Simulation summary

Compound & Symmetry & Case & Theory & Volume [Å³/atom] \\
\hline
Na$_3$Ag$_3$As$_2$ & R-3m & - & PET-OMat-S (machine-learned potential) & 23.9 \\
LaSiO & R-3m & - & PBEsol & 19.6 \\
Zn$_4$BeO$_5$ & Cc & - & r²SCAN & 10.6 \\
ilmenite CdSnO3 & R-3 & +1.5% uniaxial strain along [11-20] & r²SCAN & 13.1 \\